Calculations on LaY3Ru4Pb4Si4 [#8] with DFT (PBEsol) yield a volume of the conventional unit cell of 667.1 Å³ and a number of atoms in the cell of 32. Calculations on SrB2O4 [Pbcn] with hybrid DFT (HSE06) yield a volume of the conventional unit cell (28 atoms) of 348.3 Å³. Calculations on FeCrF6 [#225] with r²SCAN+U yield a volume of the conventional unit cell of 449.6 Å³ and a number of formula units Z of 4. With r²SCAN+SOC, we obtain for TiTaMnNi [F-43m] a volume of the conventional unit cell (Z = 4) of 218.7 Å³. With r²SCAN+U+rVV10, we obtain for NiSb2O4 [P42/mbc] a volume of the conventional unit cell (Z = 4) of 415.0 Å³. With DFT (r2SCAN), we obtain for Ni3Ta7O20 [#13] a volume of the conventional unit cell (Z = 2) of 682.2 Å³. With DFT (PBEsol), we obtain for Al3N2As [#156] a volume of the conventional unit cell (Z = 1) of 81.39 Å³. With DFT (r2SCAN), we obtain for Zr3Zn3N [Fd-3m] a volume of the conventional unit cell of 1764 Å³ and a number of formula units Z of 16. Calculations on TiSi5N8 [#6] with SevenNet-0 (machine-learned potential) yield a volume of the conventional unit cell (Z = 1) of 156.5 Å³. Calculations on potassium cuprate(III) [#63] with r²SCAN+U yield a volume of the conventional unit cell (Z = 4) of 312.8 Å³. With DFT (PBE), we obtain for Er10CoGa5 [#42] a volume of the conventional unit cell of 1565 Å³ and a number of atoms in the cell of 64. Calculations on TaW3 [#225] with MACE-MPA-0 (machine-learned potential) yield a volume of the conventional unit cell (16 atoms) of 264.4 Å³. With DFT (PBEsol), we obtain for MoCu3S4 [#215] a volume of the conventional unit cell of 154.4 Å³, a number of atoms in the cell of 8 and a volume per atom of 19.30 Å³. Calculations on La3Cu2S2 [#166] with DFT (r2SCAN) yield a volume of the conventional unit cell (hexagonal axes) of 500.6 Å³ and a number of atoms in the cell of 21. With DFT (r2SCAN), we obtain for NaCl3 [Pa-3] a volume of the conventional unit cell (16 atoms) of 396.2 Å³ and a volume per atom of 24.76 Å³. Calculations on Sr2MgB2O6 [#12] with MACE-MPA-0+D3(BJ) (machine-learned potential) yield a volume of the conventional unit cell (Z = 2) of 252.5 Å³. Calculations on YScIn2N4 [#65] with DFT (PBEsol) yield a volume of the conventional unit cell (16 atoms) of 202.1 Å³. Calculations on CdZn3Se3Te [#25] with PET-OMat-S (machine-learned potential) yield a volume of the conventional unit cell (8 atoms) of 212.7 Å³. With DFT (PBE), we obtain for Cs2LiVS4 [#70] a volume of the conventional unit cell (64 atoms) of 2042 Å³ and a volume per atom of 31.90 Å³. With B3LYP, we obtain for Cs2PtTeO6 [#164] a volume of the conventional unit cell of 208.2 Å³, a number of formula units Z of 1 and a volume per atom of 20.82 Å³. Calculations on AgLuTe2 [#164] with SCAN+rVV10 yield a volume of the conventional unit cell (Z = 1) of 108.4 Å³ and a volume per atom of 27.09 Å³. With DFT (r2SCAN), we obtain for Zr3TaN4 [#25] a volume of the conventional unit cell (8 atoms) of 93.04 Å³ and a volume per atom of 11.63 Å³. With HSE06+D3, we obtain for CClN [#160] a volume of the conventional unit cell (hexagonal axes) of 191.9 Å³ and a number of atoms in the cell of 9. With DFT (PBE), we obtain for NaCl-type cesium fluoride a volume of the conventional unit cell (Z = 4) of 228.6 Å³.